| crystal | symmetry | functional | onset of direct absorption at 1 per μm [eV] | calculated onset above band gap [eV] | onset of direct absorption at 10 per μm [eV] | direct absorption at 589 nm [per μm] | efficiency of an ideal solar cell 0.5 μm thick by direct absorption [%] |
|---|---|---|---|---|---|---|---|
| RbFeP2O7 (rubidium iron pyrophosphate) | P21/c | r2SCAN+U shifted to the HSE06 gap | 4.08 | 0.06 | 4.25 | 0.00 | 0.0 |